Calculated properties

At the HISS level, CoCu3 (P4/nmm) (remark: another spin order may be lower) shows a net moment of 1.74 μB per formula unit. At the r2SCAN level, P8PbZn (P4/nmm) shows a net moment of 0.00 μB per formula unit. According to rSCAN, alpha′-CoFe has a net moment of 4.78 μB per formula unit. At the r2SCAN level, Mn5PdS8 (F-43m) shows a net moment of 9.02 μB per formula unit.